Calculated properties

crystal	space group	theory	result
NiFe	Pm-3m	PET-OMat-S (machine-learned potential)	conventional cell volume 22.90 Å³; number of formula units Z 1
monoclinic BiMoO$_4$	P2$_1$/c, monoclinic	r²SCAN+rVV10	unit cell volume (Z = 4) 306.2 Å³
tetragonal C$_2$HgN$_2$	I$\bar{4}$2d, tetragonal	rVV10	unit cell volume (40 atoms) 813.7 Å³
CuIn5	P4/mmm	DFT (r2SCAN)	volume of the unit cell 139.1 Å³; number of atoms in the cell 6
monoclinic NaY(SO$_4$)$_2$	C2/m, monoclinic	r²SCAN+rVV10	conventional cell volume (24 atoms) 324.5 Å³
hexagonal NiIn	P6$_3$/mmc, hexagonal	DFT (PBEsol)	cell volume V 68.22 Å³; number of formula units Z 2
tetragonal BaMnCoAs$_2$	I$\bar{4}$m2, tetragonal	DFT (r2SCAN)	cell volume 219.8 Å³; number of atoms in the cell 10
rhombohedral Au$_3$PS$_3$	R3c, rhombohedral	DFT (r2SCAN)	unit cell volume (hexagonal axes, 42 atoms) 910.0 Å³
orthorhombic BeS$_2$	Cccm, orthorhombic	DFT (PBEsol)	unit cell volume (Z = 4) 247.4 Å³
monoclinic LaLuF$_6$	P2/m, monoclinic	PET-MAD-S 1.6 (machine-learned potential)	volume of the conventional unit cell 125.7 Å³; number of atoms in the cell 8
trigonal NaLiZnS$_2$	P3m1, trigonal	DFT (r2SCAN)	cell volume (5 atoms) 90.94 Å³
triclinic BaAg$_2$SiS$_3$Se	P1, triclinic	AM05	unit cell volume (Z = 1) 187.4 Å³
tetragonal Fe$_2$Ni$_9$As	P4/mmm, tetragonal	MACE-MPA-0 (machine-learned potential)	unit cell volume (12 atoms) 135.8 Å³
SnSe	Pm-3m	DFT (PBEsol)	cell volume 46.70 Å³; number of formula units Z 1
orthorhombic Ga$_2$PSb	Pmn2$_1$, orthorhombic	MACE-MPA-0 (machine-learned potential)	unit cell volume 201.2 Å³; number of formula units Z 2
hexagonal NiGeN$_2$	P6$_3$/mmc, hexagonal	DFT (PBEsol)	cell volume (Z = 2) 81.97 Å³